With mBEEF, we obtain for BaAu2GeS2Se2 (space group P21212) a hole effective mass m_h* harmonically averaged over directions of 0.606 m0.
With rev-vdW-DF2, we obtain for 1T-HfS2 (-1% axial strain in the [0001] direction) a hole effective mass m_h* harmonically averaged over directions of 0.665 m0, an energy relative to the unstrained structure of 0.391 meV per atom and a uniaxial stress σ (positive in tension) of -0.424 GPa.
With LDA, we obtain for B2O3-I (-3% axial strain in the [0001] direction) (remark: doubtful) a hole effective mass m_h* harmonically averaged over directions of 3.640 m0.
With rev-vdW-DF2, we obtain for CdI3 (space group C2) a hole effective mass m_h* harmonically averaged over directions of 1.451 m0 and a median photon energy of the optical transitions of 4.481 eV.
With WC, we obtain for Cs3Ga3Sb2AsH3 (space group R3, rhombohedral) (remark: doubtful) a hole effective mass m_h* harmonically averaged over directions of 0.117 m0.
Calculations on Al2WO6 (space group P-31m, trigonal) with LDA yield a hole effective mass m_h* harmonically averaged over directions of 0.800 m0.
With LAK, we obtain for Sc6WO12 (space group R-3, rhombohedral) a hole effective mass m_h* harmonically averaged over directions of 1.158 m0.
Calculations on Ca2GeO4 (space group Ama2, orthorhombic) with LDA yield a hole effective mass m_h* harmonically averaged over directions of 1.130 m0.
Calculations on thiourea (CH4N2S) (space group Pnma, orthorhombic) (under 6 GPa) with HSE06+D3 (remark: doubtful) yield a hole effective mass m_h* harmonically averaged over directions of 0.933 m0.
With r²SCAN+D4, we obtain for C2H6N10O2 (space group P-1, triclinic) ((001) biaxial strain, ε = +2%) (remark: doubtful) a hole effective mass m_h* harmonically averaged over directions of 5.873 m0.
Calculations on alpha-PbO2-type GeO2 (space group Pbcn, orthorhombic) with LDA (remark: doubtful) yield a hole effective mass m_h* harmonically averaged over directions of 0.846 m0.
Calculations on Pb2Hg4Se3S3 (space group P1, triclinic) with r2SCAN yield a hole effective mass m_h* harmonically averaged over directions of 1.112 m0.
Calculations on Ge4SeS3 (space group Pm) with r²SCAN+rVV10 yield a hole effective mass m_h* harmonically averaged over directions of 1.265 m0, a maximum zone-centre vibrational frequency of the computational cell of 325.8 cm^-1 and a mixing energy relative to GeSe and GeS in the Pnma structure of 4.910 meV per atom.
With r2SCAN, we obtain for K3Ag2AuAs2 (space group C2/m, monoclinic) ((001) biaxial strain, ε = +1.2%) a hole effective mass m_h* harmonically averaged over directions of 0.539 m0, an energy relative to the unstrained structure of 1.008 meV per atom and an average in-plane stress (σ_xx + σ_yy)/2 (tensile > 0) of 0.501 GPa.
Calculations on BaSnSeO6 (space group P312, trigonal) with MVS (remark: doubtful) yield a hole effective mass m_h* harmonically averaged over directions of 6.597 m0.
Calculations on Ca3NbVO8 (space group Cm, monoclinic) with SCAN yield a hole effective mass m_h* harmonically averaged over directions of 2.531 m0.
Calculations on K2NiF4-type Ca2SiO4 (space group I4/mmm) with rMS-RPBEl yield a hole effective mass m_h* harmonically averaged over directions of 1.182 m0.
With r2SCAN, we obtain for NaLiSrBr4 (space group Cm, monoclinic) (remark: doubtful) a hole effective mass m_h* harmonically averaged over directions of 3.119 m0.
With r²SCAN+SOC, we obtain for CdAl2O4 (space group Imma, orthorhombic) a hole effective mass m_h* harmonically averaged over directions of 1.141 m0.
With LDA, we obtain for CdZnGeSe4 (space group I-4, tetragonal) a hole effective mass m_h* harmonically averaged over directions of 0.216 m0.
With TASK, we obtain for RbLi2Bi (space group Fm-3m, cubic) a hole effective mass m_h* harmonically averaged over directions of 0.279 m0.
Calculations on Li6PO5Cl (space group F-43m, cubic) with HSE06 (remark: doubtful) yield a hole effective mass m_h* harmonically averaged over directions of 2.966 m0.
With LDA, we obtain for ordered Mg0.5Cd0.5O (space group I-42d, tetragonal) a hole effective mass m_h* harmonically averaged over directions of 0.797 m0.
With r²SCAN-L, we obtain for Au2AlBSe4 (space group I-4, tetragonal) (in the Ag2AlBSe4 lattice) a hole effective mass m_h* harmonically averaged over directions of 0.750 m0.
Calculations on CO2-III (space group Cmce, orthorhombic) (under 4 GPa) with rVV10 (remark: doubtful: two programs disagree under rVV10) yield a hole effective mass m_h* harmonically averaged over directions of 2.175 m0.
Calculations on LuSbO4 (space group Cmmm, orthorhombic) with PBEsol (remark: doubtful) yield a hole effective mass m_h* harmonically averaged over directions of 1.158 m0.
With PBEsol, we obtain for BiMoN3 (space group Ama2, orthorhombic) (+2% axial strain in the [100] direction) a hole effective mass m_h* harmonically averaged over directions of 0.465 m0, an energy relative to the unstrained structure of 3.635 meV per atom and a uniaxial stress σ (positive in tension) of 3.839 GPa.
With optB88-vdW, we obtain for CsBH2F2 (space group P1, triclinic) (remark: doubtful) a hole effective mass m_h* harmonically averaged over directions of 9.113 m0.
With TASK, we obtain for Cd2Hg2S3Se (space group Pmm2, orthorhombic) a hole effective mass m_h* harmonically averaged over directions of 0.290 m0.
With r²SCAN+D3(BJ)-ATM, we obtain for Sr5Ca3N4Se (space group Cm, monoclinic) a hole effective mass m_h* harmonically averaged over directions of 0.653 m0.
With rVV10, we obtain for ZrW2O8 (space group C2/m, monoclinic) (remark: doubtful) a hole effective mass m_h* harmonically averaged over directions of 2.894 m0.
Calculations on KNaMg2Bi2 (space group P4mm) with r2SCAN yield a hole effective mass m_h* harmonically averaged over directions of 0.190 m0.